{"compound": "Li3MnC", "space_group": "P3m1", "method": "r2SCAN meta-GGA", "unit cell volume [Å³]": 76.00, "number of formula units Z": 1}
{"compound": "Ga5Al3N4Sb4", "space_group": "R3m", "method": "GGA-PBEsol", "unit-cell volume (hexagonal axes, 48 atoms) [Å³]": 833.4}
{"compound": "WRh4Zn3", "space_group": "P4/mmm", "method": "r2SCAN meta-GGA", "unit cell volume (Z = 1) [Å³]": 109.7}
{"compound": "TiW2O7", "space_group": "P-1", "method": "r2SCAN+U+rVV10", "conventional cell volume [Å³]": 447.2, "number of formula units Z": 4}
{"compound": "LiHf2ZrN4", "space_group": "P4/mmm", "method": "r2SCAN meta-GGA", "cell volume V (Z = 1) [Å³]": 89.36}
{"compound": "Li4NbZn3O8", "space_group": "R-3m", "method": "revPBE", "unit cell volume (hexagonal axes, Z = 3) [Å³]": 486.2, "volume per atom [Å³]": 10.13}
{"compound": "KTcO2F", "space_group": "P4/mmm", "method": "r2SCAN meta-GGA", "unit cell volume (Z = 1) [Å³]": 64.35}
{"compound": "Au2Sn3", "space_group": "R-3c", "method": "PET-MAD-S 1.6 (machine-learned potential)", "unit-cell volume (hexagonal axes) [Å³]": 754.6, "number of atoms in the cell": 30}
{"compound": "Rb2K2Mg4Bi3Sb", "space_group": "I4mm", "method": "r2SCAN meta-GGA", "volume of the conventional unit cell (Z = 2) [Å³]": 826.3}
{"compound": "In4Se3S", "space_group": "Pm", "method": "SevenNet-l3i5+D3(BJ) (machine-learned potential)", "volume of the conventional unit cell [Å³]": 231.6, "number of atoms in the cell": 8}
{"compound": "Na2SrU2O7", "space_group": "I4/mmm", "method": "r2SCAN+U", "volume of the unit cell [Å³]": 376.8, "number of atoms in the cell": 24}
{"compound": "Sc2RuNi", "space_group": "Fm-3m", "method": "PET-OMAD-S (machine-learned potential)", "volume of the unit cell (Z = 4) [Å³]": 247.8}
{"compound": "Sc2TiGaO", "space_group": "P4/mmm", "method": "r2SCAN meta-GGA", "volume of the conventional unit cell [Å³]": 77.90, "number of atoms in the cell": 5}
{"compound": "Gd2Cr2C3", "space_group": "C2/m", "method": "r2SCAN meta-GGA", "cell volume [Å³]": 192.8, "number of atoms in the cell": 14}
{"compound": "PdNiP", "space_group": "P-62m", "method": "r2SCAN meta-GGA", "volume of the conventional unit cell (Z = 3) [Å³]": 112.3}
{"compound": "Fe3Co10Mn", "space_group": "P3m1", "method": "PET-OMat-S (machine-learned potential)", "unit cell volume [Å³]": 150.3, "number of formula units Z": 1}
{"compound": "Mg2SnGeO6", "space_group": "R3", "method": "revPBE+D3(BJ)", "unit-cell volume (hexagonal axes) [Å³]": 322.3, "number of formula units Z": 3}
{"compound": "Lu2CdS4 thiospinel", "method": "r2SCAN+rVV10", "unit-cell volume [Å³]": 1337, "number of formula units Z": 8}
{"compound": "Sr2AgAuBi2", "space_group": "P-4m2", "method": "HSE06 hybrid DFT", "unit-cell volume (6 atoms) [Å³]": 182.9}
{"compound": "Pb6SSe5", "space_group": "C2/m", "method": "GGA-PBEsol", "unit cell volume [Å³]": 667.3, "number of atoms in the cell": 24, "volume per atom [Å³]": 27.81}
{"compound": "TaNb5Fe2", "space_group": "I4/mmm", "method": "PET-OMat-S (machine-learned potential)", "conventional cell volume [Å³]": 264.1, "number of formula units Z": 2, "volume per atom [Å³]": 16.51}
{"compound": "GdLuAl2", "space_group": "P4/mmm", "method": "r2SCAN meta-GGA", "conventional cell volume [Å³]": 90.60, "number of atoms in the cell": 4}
{"compound": "CuV13Mo14O77", "space_group": "P1", "method": "r2SCAN+rVV10", "volume of the unit cell (105 atoms) [Å³]": 1406}
{"compound": "K2Li2TiSe4", "space_group": "C222", "method": "r2SCAN+D3(BJ)-ATM", "unit cell volume (Z = 2) [Å³]": 474.0, "volume per atom [Å³]": 26.34}
{"compound": "antiperovskite Ca3GeN", "method": "r2SCAN+rVV10", "unit-cell volume [Å³]": 109.1, "number of atoms in the cell": 5, "volume per atom [Å³]": 21.82}
{"compound": "ThMg", "space_group": "Pm-3m", "method": "r2SCAN meta-GGA", "cell volume V [Å³]": 57.14, "number of formula units Z": 1}
{"compound": "SnSi3", "space_group": "Fmm2", "method": "GGA-PBE", "cell volume (16 atoms) [Å³]": 405.1}
{"compound": "SrTlAlSe4", "space_group": "P4/nbm", "method": "HSE06 hybrid DFT", "unit cell volume [Å³]": 414.7, "number of formula units Z": 2}
{"compound": "Sn2GeSi", "space_group": "P3m1", "method": "r2SCAN meta-GGA", "cell volume [Å³]": 111.9, "number of formula units Z": 1, "volume per atom [Å³]": 27.97}
{"compound": "ZrTiSi2", "space_group": "Pmc21", "method": "GGA-PBEsol", "volume of the unit cell [Å³]": 128.1, "number of formula units Z": 2}
{"compound": "CoAl5", "space_group": "P-62m", "method": "r2SCAN meta-GGA", "conventional cell volume [Å³]": 84.94, "number of formula units Z": 1, "volume per atom [Å³]": 14.16}
{"compound": "In2PSb", "space_group": "R-3m", "method": "PET-OMat-S (machine-learned potential)", "volume of the unit cell (hexagonal axes) [Å³]": 301.6, "number of formula units Z": 3}